Q: What does PET-OMAD-S+D3(BJ) (machine-learned potential) give for ScAs3Te6 (space group R3m, no. 160)?
A: The unit-cell volume (hexagonal axes) is 774.9 Å³, the number of atoms in the cell is 30 and the volume per atom is 25.83 Å³.

Task: estimate the r²SCAN+rVV10 result for Al3In4N7 (space group P3, no. 143).
Answer: unit cell volume 364.3 Å³ and number of atoms in the cell 28

Q: What does LDA give for cubic SrSi2?
A: The volume of the conventional unit cell is 266.9 Å³, the number of formula units Z is 4 and the volume per atom is 22.24 Å³.

Q: What does r²SCAN give for Ni3HfSi2 (space group C2/m, no. 12)?
A: The unit-cell volume is 461.2 Å³ and the number of atoms in the cell is 36.

Q: What does SevenNet-l3i5 (machine-learned potential) give for rocksalt TmS?
A: The unit cell volume (8 atoms) is 160.2 Å³.

Task: estimate the MACE-MPA-0 (machine-learned potential) result for ilmenite NaSbO3.
Answer: unit cell volume (hexagonal axes) 400.8 Å³, number of atoms in the cell 30 and volume per atom 13.36 Å³

Task: estimate the r²SCAN result for Re4As6Se3 (space group R3m).
Answer: volume of the unit cell (hexagonal axes, Z = 3) 758.2 Å³

Q: What does PBEsol give for wurtzite AlAs (remark: doubtful)?
A: The volume of the unit cell is 91.67 Å³ and the number of formula units Z is 2.

Q: What does PBEsol give for SrO2 (space group C2/c, no. 15)?
A: The volume of the conventional unit cell is 177.2 Å³, the number of formula units Z is 4 and the volume per atom is 14.76 Å³.

Task: estimate the HSE03+SOC result for Al3BP3N (space group Pmm2, no. 25).
Answer: unit-cell volume (16 atoms) 248.0 Å³

Q: What does LDA give for Pd2Ta (space group Immm, no. 71)?
A: The unit cell volume (6 atoms) is 89.13 Å³.

Q: What does PET-OMAD-S (machine-learned potential) give for HfVInC (space group P-3m1)?
A: The cell volume (8 atoms) is 121.1 Å³.

Q: What does r²SCAN+rVV10 give for ScRbFr2I6 (space group Fm-3m, no. 225)?
A: The unit-cell volume is 1947 Å³ and the number of formula units Z is 4.

Task: estimate the PBE result for PbAl2O4 (space group Ama2).
Answer: unit cell volume 409.9 Å³ and number of formula units Z 4

Task: estimate the r²SCAN result for Ti8PdAs4Te8 (space group R-3m, no. 166).
Answer: unit cell volume (hexagonal axes) 1414 Å³ and number of atoms in the cell 63

Q: What does r²SCAN+rVV10 give for C3HI2NS (space group P2_1/c, no. 14)?
A: The cell volume V is 679.7 Å³ and the number of formula units Z is 4.

Task: estimate the PBEsol result for ordered IrAl0.75Ga0.25 (space group Im-3m, no. 229).
Answer: unit cell volume 215.6 Å³ and number of atoms in the cell 16

Task: estimate the PBEsol result for Pb6SiO8 (space group F-43m, no. 216).
Answer: cell volume (60 atoms) 1181 Å³

Task: estimate the PBEsol result for NiFe3Ir3 (space group Cmcm, no. 63) (remark: not the ground state).
Answer: unit cell volume 343.5 Å³, number of atoms in the cell 28 and volume per atom 12.27 Å³

Q: What does HSE06 give for InCoPt2 (space group P4/mmm, no. 123)?
A: The cell volume (Z = 1) is 62.75 Å³.

Q: What does LDA give for ZnPb2O3 (space group P4mm, no. 99)?
A: The cell volume (Z = 2) is 194.8 Å³.

Task: estimate the r²SCAN result for HgEu (space group Pm-3m, no. 221).
Answer: cell volume 57.71 Å³, number of formula units Z 1 and volume per atom 28.86 Å³

Q: What does PBE give for Ta4N5 (space group I4/m, no. 87)?
A: The unit-cell volume is 203.6 Å³ and the number of atoms in the cell is 18.

Task: estimate the HSE06 result for CsPbBr3 (space group R-3c).
Answer: unit cell volume (hexagonal axes, Z = 6) 1246 Å³